Computed values

With Hartree-Fock, we obtain for ordered InAs₀.₂₅P₀.₂₅Sb₀.₅ (I4̄) (-1% uniaxial strain along [001]) an energy relative to the unstrained cell of 0.627 meV/atom and a uniaxial stress, positive in tension of -0.607 GPa. With PET-OMAD-S (machine-learned potential), we obtain for Nb2Ru3Sn2 (R3m) (+1.5% shear strain between [1-100] and [11-20]) an energy relative to the unstrained cell of 1.001 meV/atom and a shear stress of 1.220 GPa. With GGA-PBEsol, we obtain for MgRuIn (Amm2) (-3.6% biaxial strain in the (001) plane) an energy relative to the unstrained cell of 34.02 meV/atom and a mean in-plane stress, positive in tension of -9.268 GPa. With r²SCAN, we obtain for Pd₂Ni₃GeSi₃ (Amm2) (+2.4% shear strain between [010] and [100]) an energy relative to the unstrained cell of 1.393 meV/atom and a shear stress of 1.398 GPa.